r²SCAN run on Ga2LaMgNi2 (P-3m1) finished: elastic constant (C11) = 168 GPa, elastic constant (C12) = 63.8 GPa, elastic constant (C13) = 49.8 GPa, elastic constant (C33) = 143 GPa, elastic constant (C44) = 37.6 GPa, elastic constant (C14) = 23.4 GPa